Computed values

MACE-MPA-0 (machine-learned potential) gives RbInSe (Cmcm) (remark: without LO-TO splitting) a maximum zone-center phonon frequency (no LO-TO splitting) of 162 1/cm.

r²SCAN+rVV10 predicts that P63/mmc La(0001) on I4/mcm W5Si3(110) has an ideal work of separation (W$_{sep}$) of 2.90 J/m², a minimum distance across the interface d$_{min}$ of 2.95 Å and a contact potential of -1.29 eV.

r2SCAN gives Sc4GeS3 (I4/mmm) (remark: metallic, and in good metals electrons carry most of the heat) a Pugh ratio (K/G) of 1.47, a longitudinal sound velocity of 6.91 km/s, a shear-wave speed c$_{s}$ of 4.12 km/s, an average speed of sound of 4.56 km/s, a Debye temp. of 513 K and a minimum lattice thermal conductivity of 1.2 W/(m K).

r²SCAN + SOC gives Sr5Sn3 (I4/mcm) (remark: The undoped crystal's own electrons and holes change the coefficient by 10 μV/K or more up to 10²¹ per cm³ at 300 K, up to 10²¹ at 600 K and up to 10²¹ at 900 K, and the second set's often at heavier doping and lower temperature too. Those values, of which some even have their sign reversed, hang on the overlap, and on giving electrons and holes the same relaxation time. r2SCAN can close a real gap. HSE06 gives these bands no gap) an undoped a-axis Seebeck coefficient at room temperature of -17 uV/K, an undoped a-axis Seebeck coefficient at 600 K of -64 uV/K and an undoped a-axis Seebeck coefficient at 900 K of -81 uV/K.

r2SCAN gives ScZn2 (P63/mmc) (remark: without LO-TO splitting) a maximum zone-center phonon frequency (no LO-TO splitting) of 256 1/cm.

r²SCAN with HSE06's shift gives amorphous Hf92La8 oxide (remark: a learned potential made the glass) a calculated band gap energy by the Tauc method of 5.32 eV and a refractive index at 633 nm of 2.107.

r²SCAN+U gives NiMnF$_{6}$ (R$\bar{3}$) (for T = 600 K) an ω at 50% κ$_{ph}$ accumulation (100 nm grains) of 78 1/cm and an ω at 90% κ$_{ph}$ accumulation (100 nm grains) of 211 1/cm.

r2SCAN predicts that monoclinic Zn$_{3}$(BO$_{3}$)$_{2}$ has a highest infrared-active longitudinal optical mode frequency of 1406 1/cm.